Simulation summary

Compound; Symmetry; Theory; Result
TaCu2Al3; P4/mmm, #123; vdW-DF2; unit cell volume (Z = 1) 91.33 Å³
AuO; C2/m, #12; vdW-DF-C09; unit cell volume (Z = 4) 112.3 Å³
BeCu2SnS4; C2, #5; r2SCAN; "unit cell volume 293.8 Å³; number of atoms in the cell 16"
YMg5; P6/mmm, #191; r²SCAN+SOC; "unit cell volume 150.0 Å³; number of formula units Z 1"
MgBiSbF8; Cm; rVV10; unit cell volume (22 atoms) 317.3 Å³
CdAl2SnAs4; I-4, #82; r²SCAN+rVV10; "unit cell volume 401.3 Å³; number of atoms in the cell 16; volume per atom 25.08 Å³"
MnIr2Al; P4/mmm, #123; PBEsol; unit cell volume (4 atoms) 53.73 Å³
BaLaIr3Ge5; P4mm, #99; SCAN; "unit cell volume 196.2 Å³; number of atoms in the cell 10"
potassium aurate; C2/m, #12; PBEsol+D3(BJ); unit cell volume (Z = 2) 125.0 Å³
La2LuAlO6; P-6m2, #187; r2SCAN; unit cell volume (10 atoms) 148.9 Å³
orthorhombic perovskite yttrium scandate; -; r2SCAN; "unit cell volume 245.0 Å³; number of atoms in the cell 20; volume per atom 12.25 Å³"
lead metastannate; P4mm, #99; PET-OMat-S (machine-learned potential); "unit cell volume 71.55 Å³; number of formula units Z 1"